Simulation summary

When YMn2Pd9 (No. 123) is calculated with r2SCAN meta-GGA, the Y 4d contribution to N(EF) in states per eV per Y atom is 0.33, the Mn 3d contribution to N(EF) in states per eV per Mn atom is 0.20 and the Pd 4d contribution to N(EF) in states per eV per Pd atom is 0.64.

We ran r2SCAN meta-GGA on YAuZn2 (Cmcm) and found that its Y 4d contribution to N(EF) in states per eV per Y atom is 1.21, its Au 5d contribution to N(EF) in states per eV per Au atom is 0.070 and its Zn 3d contribution to N(EF) in states per eV per Zn atom is 0.011.

We ran r2SCAN+rVV10 on In6GaBi2 (No. 38) and found that its In 5s contribution to N(EF) in states per eV per In atom is 0.14, its In 5p contribution to N(EF) in states per eV per In atom is 0.28, its Ga 4s contribution to N(EF) in states per eV per Ga atom is 0.11, its Ga 4p contribution to N(EF) in states per eV per Ga atom is 0.30, its Bi 6s contribution to N(EF) in states per eV per Bi atom is 0.041 and its Bi 6p contribution to N(EF) in states per eV per Bi atom is 0.46.

When YMgRh4Al2 (No. 123) is calculated with r2SCAN meta-GGA, the Y 4d contribution to N(EF) in states per eV per Y atom is 0.16, the Rh 4d contribution to N(EF) in states per eV per Rh atom is 0.25 and the Al 3p contribution to N(EF) in states per eV per Al atom is 0.21.

When Ca3Ni2As4 (No. 12) is calculated with r2SCAN meta-GGA, the Ca 3d contribution to N(EF) in states per eV per Ca atom is 0.18, the Ni 3d contribution to N(EF) in states per eV per Ni atom is 0.67, the As 4s contribution to N(EF) in states per eV per As atom is 0.020 and the As 4p contribution to N(EF) in states per eV per As atom is 0.35.

We ran r2SCAN meta-GGA on Zr4FeNiAs2 (No. 6) and found that its Zr 4d contribution to N(EF) in states per eV per Zr atom is 0.70, its Fe 3d contribution to N(EF) in states per eV per Fe atom is 0.65, its Ni 3d contribution to N(EF) in states per eV per Ni atom is 0.40, its As 4s contribution to N(EF) in states per eV per As atom is 0.009 and its As 4p contribution to N(EF) in states per eV per As atom is 0.097.

When La8Co3Ni2 (C2/m) is calculated with r2SCAN meta-GGA, the La 5d contribution to N(EF) in states per eV per La atom is 0.85, the La 4f contribution to N(EF) in states per eV per La atom is 0.084, the Co 3d contribution to N(EF) in states per eV per Co atom is 0.26 and the Ni 3d contribution to N(EF) in states per eV per Ni atom is 0.26.

We ran r2SCAN meta-GGA on YAu2In3 (No. 26) and found that its Y 4d contribution to N(EF) in states per eV per Y atom is 0.65, its Au 5d contribution to N(EF) in states per eV per Au atom is 0.067, its In 5s contribution to N(EF) in states per eV per In atom is 0.075 and its In 5p contribution to N(EF) in states per eV per In atom is 0.29.

When CrPd9Sn2 (P4/mmm) is calculated with r2SCAN meta-GGA, the Cr 3d contribution to N(EF) in states per eV per Cr atom is 2.09, the Pd 4d contribution to N(EF) in states per eV per Pd atom is 0.54, the Sn 5s contribution to N(EF) in states per eV per Sn atom is 0.070 and the Sn 5p contribution to N(EF) in states per eV per Sn atom is 0.30.

We ran r2SCAN meta-GGA on Ba2Ag3Al5 (Ibam) and found that its Ba 5d contribution to N(EF) in states per eV per Ba atom is 0.60, its Ag 4d contribution to N(EF) in states per eV per Ag atom is 0.062 and its Al 3p contribution to N(EF) in states per eV per Al atom is 0.52.

We ran r2SCAN meta-GGA on ErIrGe (No. 62) and found that its Er 5d contribution to N(EF) in states per eV per Er atom is 0.32, its Ir 5d contribution to N(EF) in states per eV per Ir atom is 0.29, its Ge 4s contribution to N(EF) in states per eV per Ge atom is 0.026 and its Ge 4p contribution to N(EF) in states per eV per Ge atom is 0.19.

We ran r2SCAN meta-GGA on La2RhPdP2O2 (P-4m2) and found that its La 5d contribution to N(EF) in states per eV per La atom is 0.15, its La 4f contribution to N(EF) in states per eV per La atom is 0.044, its Rh 4d contribution to N(EF) in states per eV per Rh atom is 0.82, its Pd 4d contribution to N(EF) in states per eV per Pd atom is 0.40, its P 3p contribution to N(EF) in states per eV per P atom is 0.50 and its O 2p contribution to N(EF) in states per eV per O atom is 0.029.

We ran r2SCAN+U+rVV10 on Cs2CrBr6 (Fm-3m) and found that its Cr 3d contribution to N(EF) in states per eV per Cr atom is 0.16 and its Br 4p contribution to N(EF) in states per eV per Br atom is 1.53.

When MgRh2Al2 (No. 127) is calculated with r2SCAN meta-GGA, the Rh 4d contribution to N(EF) in states per eV per Rh atom is 0.31 and the Al 3p contribution to N(EF) in states per eV per Al atom is 0.26.

When Hf3Rh (No. 123) is calculated with r2SCAN meta-GGA, the Hf 5d contribution to N(EF) in states per eV per Hf atom is 0.90 and the Rh 4d contribution to N(EF) in states per eV per Rh atom is 0.55.

We ran r2SCAN meta-GGA on Ti2TaPt (No. 131) and found that its Ti 3d contribution to N(EF) in states per eV per Ti atom is 0.82, its Ta 5d contribution to N(EF) in states per eV per Ta atom is 0.47 and its Pt 5d contribution to N(EF) in states per eV per Pt atom is 0.22.

We ran r2SCAN meta-GGA on RhZnGe (P4/nmm) and found that its Rh 4d contribution to N(EF) in states per eV per Rh atom is 0.45, its Zn 3d contribution to N(EF) in states per eV per Zn atom is 0.006, its Ge 4s contribution to N(EF) in states per eV per Ge atom is 0.075 and its Ge 4p contribution to N(EF) in states per eV per Ge atom is 0.27.

When YNi4P2 (No. 136) is calculated with r2SCAN meta-GGA, the Y 4d contribution to N(EF) in states per eV per Y atom is 0.52, the Ni 3d contribution to N(EF) in states per eV per Ni atom is 0.87 and the P 3p contribution to N(EF) in states per eV per P atom is 0.39.

We ran r2SCAN meta-GGA on LaSc3Fe (No. 221) and found that its La 5d contribution to N(EF) in states per eV per La atom is 1.44, its La 4f contribution to N(EF) in states per eV per La atom is 0.14, its Sc 3d contribution to N(EF) in states per eV per Sc atom is 0.74 and its Fe 3d contribution to N(EF) in states per eV per Fe atom is 0.48.

We ran r2SCAN meta-GGA on SrPdGe (No. 14) and found that its Sr 4d contribution to N(EF) in states per eV per Sr atom is 0.20, its Pd 4d contribution to N(EF) in states per eV per Pd atom is 0.14, its Ge 4s contribution to N(EF) in states per eV per Ge atom is 0.026 and its Ge 4p contribution to N(EF) in states per eV per Ge atom is 0.31.

When SrZrPd2 (No. 123) is calculated with r2SCAN meta-GGA, the Sr 4d contribution to N(EF) in states per eV per Sr atom is 0.47, the Zr 4d contribution to N(EF) in states per eV per Zr atom is 1.07 and the Pd 4d contribution to N(EF) in states per eV per Pd atom is 0.16.

When SrLa2In2 (P4/mbm) is calculated with r2SCAN meta-GGA, the Sr 4d contribution to N(EF) in states per eV per Sr atom is 0.32, the La 5d contribution to N(EF) in states per eV per La atom is 0.86, the La 4f contribution to N(EF) in states per eV per La atom is 0.064, the In 5s contribution to N(EF) in states per eV per In atom is 0.008 and the In 5p contribution to N(EF) in states per eV per In atom is 0.52.

When Mg3Zn2 (No. 71) is calculated with r2SCAN meta-GGA, the Zn 3d contribution to N(EF) in states per eV per Zn atom is 0.004.

When SrNiAl4 (Pmma) is calculated with r2SCAN meta-GGA, the Sr 4d contribution to N(EF) in states per eV per Sr atom is 0.30, the Ni 3d contribution to N(EF) in states per eV per Ni atom is 0.27 and the Al 3p contribution to N(EF) in states per eV per Al atom is 0.18.

We ran r2SCAN meta-GGA on CsPtWO6 (No. 74) and found that its Pt 5d contribution to N(EF) in states per eV per Pt atom is 0.80, its W 5d contribution to N(EF) in states per eV per W atom is 0.043 and its O 2p contribution to N(EF) in states per eV per O atom is 0.31.

We ran r2SCAN meta-GGA on BaIr3Sn2 (No. 191) and found that its Ba 5d contribution to N(EF) in states per eV per Ba atom is 0.15, its Ir 5d contribution to N(EF) in states per eV per Ir atom is 0.37, its Sn 5s contribution to N(EF) in states per eV per Sn atom is 0.019 and its Sn 5p contribution to N(EF) in states per eV per Sn atom is 0.20.

We ran r2SCAN meta-GGA on Ca2Pt2InGe3 (No. 8) and found that its Ca 3d contribution to N(EF) in states per eV per Ca atom is 0.27, its Pt 5d contribution to N(EF) in states per eV per Pt atom is 0.24, its In 5s contribution to N(EF) in states per eV per In atom is 0.11, its In 5p contribution to N(EF) in states per eV per In atom is 0.27, its Ge 4s contribution to N(EF) in states per eV per Ge atom is 0.077 and its Ge 4p contribution to N(EF) in states per eV per Ge atom is 0.34.

We ran r2SCAN meta-GGA on Ta3W2Pd (P4/mmm) and found that its Ta 5d contribution to N(EF) in states per eV per Ta atom is 0.84, its W 5d contribution to N(EF) in states per eV per W atom is 0.63 and its Pd 4d contribution to N(EF) in states per eV per Pd atom is 0.48.

We ran r2SCAN meta-GGA on NbVMo3 (Cmcm) and found that its Nb 4d contribution to N(EF) in states per eV per Nb atom is 0.46, its V 3d contribution to N(EF) in states per eV per V atom is 0.52 and its Mo 4d contribution to N(EF) in states per eV per Mo atom is 0.44.

When PtTe5 (No. 12) is calculated with r2SCAN+rVV10, the Pt 5d contribution to N(EF) in states per eV per Pt atom is 0.27, the Te 5s contribution to N(EF) in states per eV per Te atom is 0.019 and the Te 5p contribution to N(EF) in states per eV per Te atom is 0.28.

When Hf2RhPd5 (No. 55) is calculated with r2SCAN meta-GGA, the Hf 5d contribution to N(EF) in states per eV per Hf atom is 0.19, the Rh 4d contribution to N(EF) in states per eV per Rh atom is 0.90 and the Pd 4d contribution to N(EF) in states per eV per Pd atom is 0.30.

We ran r2SCAN meta-GGA on Ti8AlSb2 (No. 12) and found that its Ti 3d contribution to N(EF) in states per eV per Ti atom is 0.63, its Al 3p contribution to N(EF) in states per eV per Al atom is 0.11, its Sb 5s contribution to N(EF) in states per eV per Sb atom is 0.011 and its Sb 5p contribution to N(EF) in states per eV per Sb atom is 0.10.